First-principles data

Y4BiAs2 in Cmcm, #63 / r²SCAN+rVV10 / electric field gradient Vzz at Bi: -26.6 ×10²¹ V/m² / EFG asymmetry parameter η at the Bi site: 0.79 / magnitude of CQ(Bi): 272 MHz / highest ν_NQR(Bi): 42.9 MHz / electric field gradient Vzz at As: -1.70 ×10²¹ V/m² / EFG asymmetry parameter η at the As site: 0.21
Hf2MoIr in P4/mmm / r²SCAN / width of the hyperbolic region: 0.00 eV / average interband ε₂ between 800 and 2500 nm: 45
LaTe2 in Pma2, #28 / r²SCAN + spin-orbit coupling (remark: The undoped crystal's own electrons and holes change the coefficient by 10 μV/K or more up to 10²⁰ per cm³ at 300 K, up to 10²⁰ at 600 K and up to 10²⁰ at 900 K, and the second set's often at heavier doping and lower temperature too. Those values hang on the overlap, and on giving electrons and holes the same relaxation time. r2SCAN can close a real gap. HSE06 gives these bands no gap) / thermopower S (undoped, c direction, 300 K): -68 μV/K / thermopower S (undoped, c direction, 600 K): -113 μV/K / thermopower S (undoped, c direction, 900 K): -132 μV/K
Ti6ZnGa in Pm-3 / HSE / density of states within about 0.2 eV of the Fermi energy: 0.513 states/eV per atom
KMgF3(100) (Pm-3m) on Ga2AsP(001) (P-4m2) [zincblende (100)] / r²SCAN+rVV10 with HSE06 band edges / Ev(KMgF3) - Ev(Ga2AsP): -4.87 eV / Ec(KMgF3) - Ec(Ga2AsP): 3.17 eV
tetradymite-type Sb2Te2Se, vanadium substituting for Sb, in the growth that favours it most / r²SCAN+rVV10 with HSE06 band edges / formation energy with the Fermi level at midgap: 0.53 eV
Pd2MnSi in Cmcm, #63 / r²SCAN / ρ × λ (worst axis): 22.9 ×10⁻¹⁶ Ω m² / spin polarisation of the current: 38 %
Zr2ZnAl in Cmmm / r²SCAN / DOS at the Fermi level: 0.69 per eV per atom